NaLi2LuP2 in P-3m1 | HSE06 | electron effective mass 0.44 m0
HfZr3O8 in P1 | r²SCAN | G 109 GPa | Young's modulus E 280 GPa | lateral contraction ratio ν 0.28 | calculated density 7.09 g cm⁻³ | bulk modulus 209 GPa | A^U 0.19
CoMnSe2 in P-4m2 | GW (G0W0 from HSE06) | computed band gap 1.49 eV
Sr2RhZn3Sn4 in P-4m2 | r²SCAN | Drude plasma frequency 4.91 eV | rms Fermi velocity ⟨v_F²⟩^(1/2) 7.29 ×10⁵ m/s | ρ0 × λ 16.1 ×10⁻¹⁶ Ω m² | minimum plasma frequency 3.04 eV | largest intraband plasma frequency 5.62 eV | electrical resistivity times electron mean free path (ρ·λ) for transport along the best axis 12.8 ×10⁻¹⁶ Ω m²
Mg2PdCu3 in P63/mmc | r²SCAN | intermediate-to-maximum principal plasma frequency ratio 0.90 | flat-surface solar absorptance 20 % | T_vis (daylight, 10 nm thick film) 38 % | quasi-static Q_LSPR (−ε1/ε2) at 800 nm 2.46 | power reflection coefficient at 800 nm 87 % | polarization contrast in reflectance at 800 nm 0 points
C10H12F6O6 in P21/c | r2SCAN + spin-orbit coupling | SOC-induced valence-band spin splitting 0.00 meV | valence-band spin-splitting constant 0.00 eV Å | conduction-electron spin splitting 0.00 meV | spin-splitting coefficient α for conduction electrons 0.00 eV Å
Mg3TiPt4 in Pmma | r²SCAN | wavelength at the reflectance minimum 670 nm | reflectance at the dip minimum 56 %
ZrTa3B4 in Pmm2 | PBEsol | minimum optical phonon frequency ω_min at the Γ point (imaginary modes negative) 121.7 cm⁻¹ | electron-phonon coupling constant λ 0.225 | electronic MFP λe (T = 300 K) 13.66 nm
PdGeBi in C2/m, (1 0 0)-oriented surface, film thickness 4.4 Å | HSE06 | D(E) averaged from about 0.2 eV below to about 0.2 eV above EF 0.394 states/eV per atom
Mg2SbN in R-3m | r²SCAN | wavelength at the reflectance minimum 670 nm | reflectance at the dip minimum 40 %
Sr5Ag2 in C2/c | r²SCAN | heat of formation -0.17 eV/atom
NpRu2Si2 in I4/mmm | r²SCAN (remark: metallic, and in good metals electrons carry most of the heat) | Pugh's ductility index (B/G) 1.76 | longitudinal speed of sound 5.21 km/s | transverse elastic wave velocity vt 2.96 km/s | mean sound speed 3.29 km/s | θ_Debye 382 K | glass limit of κ_lat 0.94 W/m-K
antimony replacing silicon at the interface between WSi2(110) and Si(111), areal density 1.95 × 10¹⁴ cm⁻² | r²SCAN (remark: a nearly equal site gives another shift; the contact is strongly strained; an idealized interface; this method failed its lab check) | E(Si site, interior of Si) − E(main interface site) 0.63 eV | substitutional dopant energy in the sixth silicon atomic layer from the interface, referenced to the primary interface site 0.57 eV | substitutional impurity energy in the third atomic plane of silicon, referenced to the principal interface site 0.26 eV | site energy when replacing a host atom in the second silicon atomic layer, with the main interface site taken as zero 0.00 eV | relative energy when substituting for Si in the first Si atomic layer (main interface site = 0) 0.06 eV | energy change on moving the impurity from the main interface site to the Si site in the bulk of WSi2 2.71 eV
HfPdAg in C2/m | r²SCAN | unscreened Drude plasma energy 4.24 eV | minimum unscreened plasma energy over polarizations 3.92 eV | lowest bulk plasmon energy 11.33 eV | solar absorptance of an opaque sample 54 % | T_vis of a 10 nm film 27 % | bandwidth of hyperbolic dispersion 0.00 eV
Ca3Mg2In3 in Immm, (010) surface, 9.8 Å film | LDA (remark: doubtful: it includes the strain energy of another functional's geometry) | surface energy per unit area 0.83 J/m2
Li2HgZnF6 in R3 | r2SCAN shifted to the HSE06 gap | no(589 nm) 1.60 | index of refraction along c at a wavelength of 589 nm 1.57
CdZnTe2 in P3m1, Zn-on-Cd antisite defect, under the most favorable growth conditions for the defect | r2SCAN+rVV10 with HSE06 band edges | defect formation energy at mid-gap -0.06 eV
AgCrTiS4 in P1 | r²SCAN | per-atom electron population of the occupied Ag(4d) states 9.8 | occupied Ag 4d band centre relative to the VBM -3.29 eV | per-atom electron population of the occupied Cr(3d) states 4.7 | occupied Cr 3d band centre relative to the VBM -2.22 eV | per-atom electron population of the occupied Ti(3d) states 2.6 | occupied Ti 3d band centre relative to the VBM -3.09 eV
B4C in Cm | LAK | computed minimum direct energy gap 3.78 eV; vs measured: B4C (R-3m): band gap = 2.09 eV (optical measurements)
TeS2O8 in C2/m | r2SCAN+rVV10 | G 11.0 GPa | Young's modulus E 28.8 GPa | lateral contraction ratio ν 0.31 | calculated density 3.63 g cm⁻³ | bulk modulus 16.6 GPa | A^U 27
Pt3AgZn4 in Pmmm | r²SCAN | Fermi-level density of states g(EF) in the presence of SOC 0.27 per eV per atom
Mg2AlSi in P21/m | r²SCAN | C44 40.8 GPa | C55 38.3 GPa | C66 34.8 GPa | C15 2.6 GPa | C25 -2.0 GPa | C35 4.6 GPa
CaCu3Ir4O12 in Im-3 | r²SCAN | volume 10.4 Å³/atom
HgZrF6 in Fm-3m | r²SCAN | dNN(Zr–F) 2.01 Å | dNN(Hg–F) 2.29 Å
Au2BiSb3 in R-3 | r2SCAN+rVV10 | bulk modulus K 83 GPa
In3AlBi4 in I-42m | r2SCAN+rVV10 | calculated density 6.92 g cm⁻³ | decomposition energy ΔEd (compound minus competing phases) 8 meV per atom | atomisation energy per atom 2.76 eV/atom | electronic density of states at the Fermi level N(EF) 0.01 per eV per atom
IrRh5Ni3 in P31m | PET-OMat-S (machine-learned potential) | elastic stiffness coefficient c44 112.7 GPa | νH 0.270 | vL (polycrystal) 5.697 km/s | polycrystalline transverse sound velocity 3.197 km/s | Debye temperature from elastic constants 448.5 K
Zr2Zn3Ga3 in Pmmm | r²SCAN | N(EF) 0.23 per eV per atom
Ni3Cu2Ga in Cmmm | LDA | D(E) averaged from about 0.2 eV below to about 0.2 eV above EF 0.565 states/eV per atom
Ag2ZnSiSe2Te2 in C2, +2% uniaxial strain along [100] | r²SCAN | lattice parameter along the a axis 14.21 Å | b-axis length 5.773 Å | c-axis lattice parameter 5.770 Å | calculated density 5.556 g cm⁻³ | mean distance to the closest neighbouring atom 2.479 Å | distance from silver to the closest atom in its first coordination shell 2.667 Å
SrPd2In5 in C2/m, on the lattice of SrCu2In5 | r²SCAN (remark: without LO-TO splitting) | highest Γ-point phonon frequency 225 cm⁻¹
Zr2NiGa8 in P4/mmm | r²SCAN | Ni quadrupolar coupling constant CQ (absolute value) 3.29 MHz | highest nuclear quadrupole resonance frequency of nickel 1.65 MHz